Simulation summary

Q: What does GGA-PBEsol give for Fe1 Mn2 Nb1 (P4/mmm, #123)?
A: The elastic stiffness coefficient c12 is 182.9 GPa, the elastic stiffness coefficient c13 is 170.2 GPa, the elastic stiffness coefficient c33 is 370.3 GPa, the elastic stiffness coefficient c44 is 74.19 GPa, the max. atomic spin moment m_s is 2.057 μ_B and the E_MAE (easy axis > 0) is -0.106 meV atom⁻¹.